Simulation summary

[r2SCAN meta-GGA] beta-brass (CuZn) in Pm-3m, dilute Sn solute (remark: it replaces Zn; with a chemical potential of -0.18 eV for the replaced atom): enthalpy of solution from the pure element = 0.72 eV
[r2SCAN meta-GGA] CuOZr₃ in Cmcm, no. 63, isolated Ag impurity (remark: it replaces Cu; with a chemical potential of -0.34 eV for the replaced atom): enthalpy of solution from the pure element = 0.24 eV
[r2SCAN meta-GGA] B2 AlNi in Pm-3m, no. 221, isolated Rh impurity (remark: it replaces Ni; with a chemical potential of -0.83 eV for the replaced atom): enthalpy of solution from the pure element = -1.56 eV
[r2SCAN meta-GGA] GeMn₂ in P6₃/mmc, no. 194, dilute boron substituting for germanium (BGe) (remark: with a chemical potential of -0.36 eV for the replaced atom): enthalpy of solution from the pure element = 0.41 eV
[r2SCAN meta-GGA] C₂GaZr₃ in P6₃/mmc, no. 194, isolated Ta impurity (remark: it replaces Zr; with a chemical potential of -0.92 eV for the replaced atom): enthalpy of solution from the pure element = -0.63 eV
[r2SCAN meta-GGA] ordered NiGe₀.₂₅Si₀.₇₅ in P2₁/m, no. 11, dilute boron substituting for silicon (BSi) (remark: with a chemical potential of -0.31 eV for the replaced atom): enthalpy of solution from the pure element = 1.10 eV